First-principles data

Compound; Space group; System; Functional; Result
CdCuO4V; No. 63; -; Boltzmann equation in r2SCAN+U; mean phonon Γ/ω at 300 K (r2SCAN+U BTE) 15.3 %
CaLaMnNbO6; No. 4; temperature: 300; Boltzmann equation in r2SCAN+U; "mean phonon Γ/ω at 300 K (r2SCAN+U BTE) 3.50 %; relative contribution of phonon coherences to the lattice thermal conductivity at 300 K (BTE, r2SCAN+U) 22.33 %"